Computed values

formula; symmetry; method; result
Ga3Al2InN3P3; P31m; GGA-PBE; "volume of the conventional unit cell (12 atoms) 195.5 Å³; volume per atom 16.29 Å³"
NaIO2F2; Cmcm, no. 63; r²SCAN+rVV10; "cell volume V 362.4 Å³; number of atoms in the cell 24"
La3Al15Ge5O37; Cc, no. 9; HSE; "cell volume 2466 Å³; number of formula units Z 4; volume per atom 10.27 Å³"
Ti5TaRu6; Immm, no. 71; r²SCAN; unit-cell volume (24 atoms) 351.3 Å³
Cr5O8; C2/m, no. 12; r²SCAN+U; "unit-cell volume 255.6 Å³; number of formula units Z 2"
CaAgAs; P-62m, no. 189; DFT-LDA; conventional cell volume (Z = 3) 180.1 Å³
SrSn5; Immm, no. 71; r²SCAN; "volume of the conventional unit cell 354.4 Å³; number of formula units Z 2"
CdAlAsS; R3m; WC; "unit cell volume (hexagonal axes) 286.2 Å³; number of formula units Z 3; volume per atom 23.85 Å³"
Co2NiRu5Ge2Si6; P1, no. 1; MACE-MPA-0 (machine-learned potential); unit cell volume (Z = 1) 204.6 Å³
NiMnS2; Pnnm, no. 58; r²SCAN; unit cell volume (Z = 2) 124.0 Å³
KSr2GaO4; Cmcm, no. 63; r²SCAN; "unit cell volume 542.1 Å³; number of atoms in the cell 32"
MgHf2Zn; P4mm; vdW-DF2; "unit cell volume 84.43 Å³; number of formula units Z 1"
AgHg2AlSe3S; Cm; GGA-PBEsol; unit-cell volume (Z = 2) 407.0 Å³
NaCaP; F-43m; GGA-PBEsol; conventional cell volume (Z = 4) 302.2 Å³
K3FeO4; I-42m, no. 121; r²SCAN+U; "unit-cell volume 298.7 Å³; number of formula units Z 2"
Ca3Al2Si2; Immm, no. 71; PET-OMat-S (machine-learned potential); volume of the unit cell (14 atoms) 344.8 Å³
TiGaSb; Fdd2, no. 43; DFT-LDA; "cell volume 425.4 Å³; number of atoms in the cell 24; volume per atom 17.73 Å³"
Mg3WN3; Cmcm, no. 63; HSE; "volume of the conventional unit cell 319.9 Å³; number of formula units Z 4"
RbAuSeS; Pmc21, no. 26; GGA-PBEsol; "volume of the unit cell 219.7 Å³; number of atoms in the cell 8"
C4H5BrIN3; P-1, no. 2; r²SCAN+D3(BJ); volume of the conventional unit cell (28 atoms) 387.3 Å³
YNiAl2; Cmcm, no. 63; MS2; unit cell volume (Z = 4) 280.2 Å³
Co4RhPt3; C2/m, no. 12; r²SCAN; volume of the unit cell (16 atoms) 210.6 Å³
hexagonal BN; -; r²SCAN+rVV10; "volume of the conventional unit cell 35.32 Å³; number of atoms in the cell 4"
W3MoS3Se5; P3m1, no. 156; GFN1-xTB (tight binding); unit cell volume (12 atoms) 219.3 Å³